Simulation summary

According to r2SCAN, NiPd3 intermetallic [Pmm2, no. 25] has a CIELAB lightness of 84, a CIELAB a* of 0.00, a CIELAB b* of 3 and a CIELAB chroma C* of 3.